r2SCAN gives K5InO4 [Pmmn] a conventional cell volume of 420.8 Å³ and a number of formula units Z of 2.
WC gives LaPb [Pm-3m] a unit cell volume (Z = 1) of 62.16 Å³.
PET-OMat-S (machine-learned potential) gives NbP [Cmcm] a conventional cell volume (Z = 4) of 124.4 Å³.
PBEsol gives CuAlOTe [P4/nmm] a conventional cell volume of 121.9 Å³ and a number of formula units Z of 2.
r2SCAN+U+rVV10 predicts that CuMg(OH)$_4$ [P-1] has a volume of the conventional unit cell (10 atoms) of 78.20 Å³.
r2SCAN+U predicts that MnSn2O6 [P42/mnm] has a unit-cell volume of 200.5 Å³, a number of formula units Z of 2 and a volume per atom of 11.14 Å³.
revPBE+D3 gives C14 ScFe$_2$ a cell volume (12 atoms) of 160.9 Å³.
r2SCAN gives MgPt$_2$Al [I4/mmm] a volume of the unit cell of 118.1 Å³ and a number of atoms in the cell of 8.
r2SCAN predicts that CrB$_3$C [Pmn2$_1$] has a unit cell volume (Z = 2) of 70.70 Å³.
PET-OMAD-S+D3(BJ) (machine-learned potential) gives B3 AlP a unit-cell volume (8 atoms) of 159.7 Å³.
PBEsol predicts that MgTiO$_3$ [P4mm] has a unit-cell volume of 61.13 Å³ and a number of formula units Z of 1.
PET-OMAD-S (machine-learned potential) gives Li$_2$SrGeS$_4$ [I-42m] a cell volume V (Z = 2) of 326.0 Å³ and a volume per atom of 20.38 Å³.
vdW-DF gives hexagonal Sb2Te [P-3m1] a unit cell volume of 333.8 Å³, a number of formula units Z of 3 and a volume per atom of 37.09 Å³.
CHGNet 0.3.0 (machine-learned potential) predicts that CaMnO3 [Pm-3m] (remark: not the ground state) has a unit-cell volume (5 atoms) of 54.97 Å³ and a volume per atom of 10.99 Å³.
r2SCAN gives Tl2S5 [C2/m] a cell volume V (Z = 2) of 346.1 Å³ and a volume per atom of 24.72 Å³.
HSE06 gives Ca2MgWO6 [I4/m] a volume of the conventional unit cell (Z = 2) of 231.6 Å³ and a volume per atom of 11.58 Å³.
r2SCAN predicts that Mn3CoB4 [Pm] has a unit cell volume (8 atoms) of 65.36 Å³.
PBEsol gives V3Re2Al [P4/mmm] a unit cell volume (Z = 1) of 82.30 Å³.
r2SCAN+rVV10 gives WFeCoSi [F-43m] a unit-cell volume of 191.5 Å³ and a number of atoms in the cell of 16.
LDA gives Zn$_5$S$_3$SeTe [Imm2] a volume of the unit cell (20 atoms) of 418.0 Å³.
r2SCAN gives Hf$_4$NiBi$_2$ [I4/mcm] a unit cell volume (28 atoms) of 625.2 Å³.
SevenNet-0 (machine-learned potential) gives HfGeO$_4$ [Cmmm] a cell volume V (12 atoms) of 134.4 Å³.
r2SCAN predicts that In$_3$BP$_4$ [Amm2] has a cell volume (Z = 2) of 350.7 Å³.
rVV10 gives ThSe2Cl2 [C2/m] a volume of the conventional unit cell (20 atoms) of 592.1 Å³ and a volume per atom of 29.61 Å³.
r2SCAN predicts that BaNiSn$_3$ [I4mm] has a cell volume of 256.5 Å³ and a number of atoms in the cell of 10.
r2SCAN+rVV10 gives Hg3ReF6 [C2/m] a volume of the conventional unit cell of 326.2 Å³ and a number of atoms in the cell of 20.
rev-vdW-DF2 predicts that YGe2SbTe5 [P3m1] has a volume of the unit cell of 272.6 Å³ and a number of atoms in the cell of 9.
LDA gives MgZn3S3Se [Amm2] a unit cell volume of 326.0 Å³, a number of atoms in the cell of 16 and a volume per atom of 20.38 Å³.
PBE+U predicts that Cr$_2$Ge$_2$O$_7$ [C2/m] has a unit cell volume (Z = 2) of 262.9 Å³.
PBEsol predicts that CsGaS$_2$ [C2] has a unit cell volume (Z = 4) of 545.0 Å³.
rigid-ion Morse (force field) gives SnSi$_2$O$_6$ [C222] a conventional cell volume (Z = 2) of 302.5 Å³.
OFR2 gives orthorhombic ZnGeN$_2$ a cell volume V of 181.3 Å³, a number of atoms in the cell of 16 and a volume per atom of 11.33 Å³.